Calculated properties

Calculations on monoclinic Co₇Ni₃ (space group C2/m) with PBEsol yield a cell volume V (Z = 2) of 207.3 Å³ and a volume per atom of 10.37 Å³.

With r²SCAN, we obtain for monoclinic ordered TiW₀.₅Mo₀.₅C₂ (space group P2/m) a cell volume V (8 atoms) of 81.44 Å³.